DFT results

Formula & Symmetry & Case & Functional & Remark & Result & expt. \\
\hline
trigonal YGaN$_2$ & #156 & -2.25% biaxial strain parallel to (11$\bar{2}$0), zero out-of-plane strain & LDA & - & strain energy 14.78 meV per atom; average in-plane stress (σ$_{xx}$ + σ$_{yy}$)/2 (tensile > 0) -7.517 GPa & - \\
trigonal TaSiN$_2$ & #156 & - & MACE-MPA-0 (machine-learned potential) & - & bulk modulus B$_0$ 219 GPa & - \\
monoclinic ordered Hf$_{0.5}$Ti$_{0.5}$S$_3$ & #6 & - & a calculation of effective masses (r2SCAN on HSE06+D3's structure, without spin-orbit coupling) & - & smallest principal value of the conduction-band effective mass tensor 0.39 m₀; m*$_e$ along the heaviest axis 7.99 m₀; electron density-of-states effective mass 1.51 m₀; energy of the next band above the CBM at the same k-point, relative to the CBM 0.80 eV; smallest vertical gap to the next band up among states near the conduction band edge 0.65 eV; avg. m$_h$* 0.82 m₀ & - \\
tetragonal Bi$_2$O$_2$S & #139 & - & r2SCAN+rVV10 & without LO-TO splitting & ω$_{max}$(Γ) 465 cm⁻¹ & - \\
ullmannite-type PdSbS & P213 & - & r2SCAN & - & bandwidth of hyperbolic dispersion 0.00 eV; CIE 1976 a,b chroma 8; color coordinate L* 70; a* (CIE 1976 L*a*b*) 8; CIE 1976 colour parameter b* -1; minimum plasma energy over polarizations 2.42 eV & - \\
hexagonal ZrVS$_4$ & #187 & (0001)-plane biaxial strain: -0.5% & PBE & - & theoretical E$_g$ 0.00 eV & - \\
tetragonal Rb$_3$Mn$_2$Cl$_7$ & #139 & - & PBE & - & maximum local moment m$_{max}$ 4.27 μB; magnetic polarization J 0.00 T; energetic preference for ferromagnetism over the lowest-lying alternative ordering -83 meV per magnetic atom & ordered moment 4.2 μB (Sr3Ti2O7 type, for Mn, along c, grown from the melt, neutron diffraction) \\
rhombohedral Zr$_2$FeOs$_3$ & #166 & - & PBE & - & maximum local moment m$_{max}$ 1.88 μB; magnetic polarization J 0.18 T; magnitude of the spin polarization at the Fermi level 31 %; energetic preference for ferromagnetism over the lowest-lying alternative ordering 6 meV per magnetic atom & - \\
rhombohedral Ba$_2$PI & #166 & - & BLYP+D3(BJ) & - & lowest optical phonon frequency at Γ (imaginary shown as negative) 61.04 cm⁻¹ & - \\
monoclinic TaSe$_2$Br$_2$ & #12 & - & r2SCAN+rVV10 & - & ΔH$_f$ -0.83 eV atom⁻¹ & - \\
trigonal Li$_2$TlCuO$_3$ & #156 & - & r2SCAN & - & atomic volume 12.5 Å³/atom & - \\
tetragonal BaNi$_2$P$_2$ & #139 & wavelength: 633, thickness: 10 & PBEsol, for the best-conducting or the mean polarisation & above a zero of ε1 at 1.86 eV that is too damped to count & first plasmon energy E$_p$ (best-conducting or mean polarisation) 12.33 eV & - \\